Within DFT-r2SCAN, Ag3S2 (Fdd2) is found to have a calculated band-gap energy of 0.00 eV.
Within r²SCAN+rVV10 shifted to the HSE06 gap, ScH2I3 (P63/mmc) is found to have a n_∞ of 2.02, an optical permittivity ε_opt of 4.06, an index of refraction at 589 nm of 2.18, a long-wavelength birefringence of 0.137, a double refraction for 589 nm light of 0.239 and an absorption threshold for vertical transitions at α = 1 μm⁻¹ of 2.54 eV.
Within r²SCAN+rVV10, the francium potassium antimonide FrKSb₃ (Fmmm, orthorhombic) is found to have an occupation n_3p per K atom of 6.0, an occupied K 3p band center relative to the Fermi level of -15.02 eV, an occupation n_5s per Sb atom of 1.7, an occupied Sb 5s band center relative to the Fermi level of -9.34 eV, an occupation n_5p per Sb atom of 3.7 and an occupied Sb 5p band center relative to the Fermi level of -2.54 eV.
the magnesium zirconium carbide MgZr₂C (R3̄m, rhombohedral) (lattice fixed to that of MgTi₂C) was studied in DFT-r2SCAN, where its ρ × λ parallel to the c axis equals 32.88 10⁻¹⁶ Ω m².
SrGaSiH (P3m1, trigonal) was studied in DFT-r2SCAN, where its E above hull equals 0.0 meV atom⁻¹, its cohesive energy (E_coh) equals 3.42 eV atom⁻¹ and its density equals 4.13 g/cm^3.
the bismuth rhodium telluride BiRh₂Te₃ (P3̄m1, trigonal) was studied in DFT-HSE06, where its calculated band-gap energy equals 0.00 eV.
Fe₆Co₂PdPtNi₆ (Fmm2, orthorhombic) was studied in DFT-r2SCAN, where its density equals 9.777 g/cm^3, its average nearest-neighbour interatomic distance equals 2.493 angstrom, its unit cell dimension a equals 7.030 angstrom, its b lattice parameter equals 7.305 angstrom, its lattice parameter c equals 14.64 angstrom and its mean interatomic distance between platinum and its 12 nearest neighbouring atoms equals 2.581 angstrom.
A neutral La monovacancy (V_La) in lanthanum ruthenium rhodium silicide La₂RuRh₃Si₄ (P4̄m2, tetragonal) (under lanthanum-rich conditions) was studied in DFT-r2SCAN, where its unrelaxed defect formation energy equals 4.36 eV and its change in net magnetic moment equals 0.0 μB.
Within DFT-r2SCAN, the (010) facet of platinum gallium silicide Pt₃Ga₂Si₄ (Imm2, orthorhombic) is found to have an electron work function of 4.90 eV.
Interstitial Cu in BeCN2 (I-42d) (in the growth that favours it most) was studied in r²SCAN with HSE06 band edges, where its ΔE_f(q = +1) with the Fermi energy at the VBM equals -0.03 eV and its ΔE_f(q = 0) with the Fermi energy at the VBM equals 4.31 eV.
Within DFT-r2SCAN, the iron gallium germanide FeGaGe (Fddd, orthorhombic) is found to have a principal EFG component V_zz at the Fe site of -1.58 ×10²¹ V/m², a η_Q(Fe) of 0.16, a principal EFG component V_zz at the Ga site of -8.65 ×10²¹ V/m², a η_Q(Ga) of 0.93, an abs(C_Q) for Ga of 35.8 MHz and a highest-frequency Ga NQR line of 20.3 MHz.
Within DFT-r2SCAN, the Ti-Mo-Co-Ag compound TiMoCo₄Ag₂ (P4̄m2, tetragonal) is found to have a mean atomic volume of 12.9 Å³ per atom.